Calculated properties

compound  space group  system  theory  remark  result
GaAl2As3  P63mc  Si substituting for As (next to 4 Al), 1 in 24  HSE06  doubtful: a missing or small moment may come from starting with too little spin, or none  net spin magnetisation per cell 0.000 μ_B; maximum local spin moment 0.000 μ_B
tetragonal Na$_{2}$Li(NH$_{2}$)$_{3}$  P4$_{2}$/m  Li vacancy  r2SCAN with HSE06 band edges  further charges may be stable  number of unpaired spins in charge state 0 1; number of unpaired spins in charge state -1 0.00
cubic ScCo$_{2}$Sn  Fm$\bar{3}$m  -  PET-OMat-S (machine-learned potential)  -  lowest Γ-point phonon frequency excluding acoustic modes (imaginary reported as negative) 183.2 cm⁻¹
full-Heusler Co$_{2}$CrSi  -  j: 0.5, double counting: fixed, bands: pbesol, kelvin: 600  PBEsol+DMFT at 600 K with J = 0.5 eV and a fixed double counting  -  magnetic-ion contribution to the states at the poorer edge of the DMFT gap (0 if there is no gap or a wide band sets it) 0.00 %
rhombohedral Ca$_{3}$La$_{5}$Se$_{8}$  R$\bar{3}$m  -  r2SCAN+rVV10  -  abs. cross section per particle volume (small sphere in water, 400–700 nm) 15 μm²/μm³; abs. cross section per particle volume (small sphere in water, 700–1350 nm) 29 μm²/μm³
rhombohedral YPd$_{2}$Zn  R$\bar{3}$m  -  HSE06  doubtful: it includes the strain energy of another functional's geometry  structural energy difference relative to the Pmma form -85.13 meV/atom
orthorhombic Rb$_{2}$Te$_{2}$  Pbam  -  r2SCAN and r2SCAN+rVV10  -  max. polar LO freq. 118 cm⁻¹
rhombohedral Rb$_{2}$InAsBr$_{6}$  R$\bar{3}$  -  LDA  doubtful: it includes the strain energy of another functional's geometry  formation energy from the elements -1.26 eV/atom
monoclinic Mo$_{2}$TaVC$_{2}$  Cm  -  PBEsol  without LO-TO splitting  highest Γ-point phonon frequency 741 cm⁻¹
Pd4Zn3In2  C2/m  -  r2SCAN  -  elastic tensor component C$_{55}$ 35.5 GPa; elastic tensor component C$_{66}$ 61.3 GPa; elastic tensor component C$_{15}$ 19.7 GPa
tetragonal La$_{2}$RuAuN  P4/mmm  -  r2SCAN  -  average volume per atom 21.4 A^3/atom
tetragonal Ca$_{2}$PtAuN  P4/mmm  -  r2SCAN  -  phonon-limited basal-plane resistivity at room temperature 32.31 μΩ-cm; 300 K lattice-scattering resistivity along c 6.638 μΩ-cm; dimensionless electron–phonon coupling λ$_{el}$-ph 0.262; average distance an electron travels between collisions at room temperature 11.02 nm
monoclinic HfPdAg  C2/m  -  r2SCAN  -  mean net atomic charge of Hf from Bader analysis 1.73 e; mean net atomic charge of Pd from Bader analysis -1.04 e; mean net atomic charge of Ag from Bader analysis -0.68 e
sulvanite-type Cu$_{3}$VSe$_{4}$  -  -  HSE06  -  calculated band-gap energy 1.73 eV
rhombohedral YAgAu$_{4}$Al$_{2}$  R$\bar{3}$m  -  r2SCAN  -  colour parameter L* 85; redness (a*) 1; yellowness (b*) 13; CIELAB chroma 13
SrPbCu2P2  P-3m1  on the lattice of SrPbCu2As2  PBEsol  -  lowest Γ-point phonon frequency excluding acoustic modes (imaginary reported as negative) 47.23 cm⁻¹